First-principles data

compound; symmetry; case; theory; remark; result
YbAg2 (001); I4/mmm; Ag-terminated, with Yb beneath; r2SCAN meta-GGA; -; specific surface energy 1.1 J m-2
Lu2Te4O11; C2/c; -; HSE06, of the electrons alone, at long wavelengths; -; "optical birefringence 0.275; refractive index n 2.039"
Ni2AlGe3; C2221; -; DFT (PBEsol); -; heat of formation -0.4 eV/atom
Cu3Co3S8; R-3m; -; r2SCAN meta-GGA; metallic, and in good metals electrons carry most of the heat; "carrier thermal conductivity at room temperature according to the Wiedemann–Franz law 10 W m-1 K-1; B/G ratio 2.64; speed of longitudinal sound waves 5.98 km s⁻¹; S-wave velocity VS 3.00 km s⁻¹; mean sound speed 3.37 km s⁻¹; characteristic Debye temperature Θ 403 K; minimum lattice contribution to the thermal conductivity 1.1 W m-1 K-1"